Simulation summary

tetragonal yttrium oxide fluoride, F self-interstitial / r2SCAN with HSE06 band edges (remark: further charges may be stable) / charge-state transition level (1−/1+) referenced to the VBM 0.18 eV / charge-state transition level (1−/1+) under the CBM 6.46 eV
SrTiO3 (strontium titanium trioxide) (Imma, no. 74), O self-interstitial / r2SCAN with HSE06 band edges (remark: further charges may be stable; By its imaginary polar vibration the perfect crystal would distort at 0 K, and these numbers are for the undistorted form) / charge-state transition level (2−/0) referenced to the VBM 2.12 eV / charge-state transition level (2−/0) under the CBM 1.26 eV
CrVO4-type indium orthophosphate, S-for-O substitution, at (x, y, z) = (0.24, 0.47, 0.25), Wyckoff 8g / r2SCAN with HSE06 band edges / charge-state transition level (0/1+) referenced to the VBM 0.93 eV / charge-state transition level (0/1+) under the CBM 3.53 eV
CdMgO2 (R3m, no. 160), O vacancy, position 3a, x/a = 0, y/b = 0, z/c = 0.89 / DD-RSH-CAM (remark: further charges may be stable) / charge-state transition level (1+/2+) referenced to the VBM 1.74 eV / charge-state transition level (1+/2+) under the CBM 1.72 eV / charge-state transition level (0/1+) referenced to the VBM 1.83 eV / charge-state transition level (0/1+) under the CBM 1.62 eV
InZn2AgTe4 (I-42m, no. 121), F-for-Te substitution / r2SCAN+rVV10 with HSE06 band edges / charge-state transition level (1−/1+) referenced to the VBM 0.71 eV / charge-state transition level (1−/1+) under the CBM 0.82 eV
AgIrS2O8 (C2/m, no. 12), Ir vacancy / DFT-HSE06 / charge-state transition level (3−/2−) referenced to the VBM 1.31 eV / charge-state transition level (3−/2−) under the CBM 2.31 eV
Pt3Mg2O8 (C2/m, no. 12), Pt self-interstitial / r2SCAN with HSE06 band edges (remark: further charges may be stable) / charge-state transition level (0/2+) referenced to the VBM 1.27 eV / charge-state transition level (0/2+) under the CBM 1.77 eV / charge-state transition level (1−/0) referenced to the VBM 1.86 eV / charge-state transition level (1−/0) under the CBM 1.18 eV / charge-state transition level (2−/1−) referenced to the VBM 2.87 eV / charge-state transition level (2−/1−) under the CBM 0.17 eV
Sn9TiO20 (C2/m, no. 12), Sb-for-Sn substitution, Wyckoff position 4i (0.4, 0, 0.9) / DFT-HSE06 / charge-state transition level (0/1+) referenced to the VBM 3.25 eV / charge-state transition level (0/1+) under the CBM 0.02 eV